DFT results

r2SCAN predicts that CaMg12 intermetallic (I4/mmm) has a CIELAB lightness L* of 94, a CIE a* of 0.00, a b* of -1 and a C*ab of 1. r2SCAN predicts that BaCuIn6 (P4/mmm) has a CIELAB lightness L* of 83, a CIE a* of 1, a b* of -2 and a C*ab of 2.